With LAK, we obtain for BeNbOsGa [F-43m] a conventional cell volume of 230.6 Å³ and a number of atoms in the cell of 16.
With HSE06, we obtain for Ti6NbMo2Ni3 [Cmmm] a conventional cell volume of 355.1 Å³ and a number of formula units Z of 2.
Calculations on VSe2 [P63mc] with r2SCAN+D3(BJ) (remark: doubtful) yield a conventional cell volume (6 atoms) of 123.1 Å³ and a volume per atom of 20.52 Å³.
With PBEsol, we obtain for ZnV$_2$Te$_4$ [C2/m] a conventional cell volume (Z = 2) of 327.7 Å³ and a volume per atom of 23.41 Å³.
Calculations on ScCu4ZnAl2 [P4/mmm] with SG4 yield a conventional cell volume (8 atoms) of 109.9 Å³.
With EAM (force field), we obtain for PtCu$_2$Al [P4/mmm] (remark: doubtful: it relaxed to a cell whose proportions differ from the given one's by over 8%) a conventional cell volume of 52.65 Å³ and a number of atoms in the cell of 4.
Calculations on Ni$_2$LiAg$_3$H$_4$ [Amm2] with PBE yield a conventional cell volume (20 atoms) of 207.4 Å³.
Calculations on SrLa2Te2F4 [I4/mmm] with SevenNet-0+D3(BJ) (machine-learned potential) yield a conventional cell volume (18 atoms) of 377.6 Å³.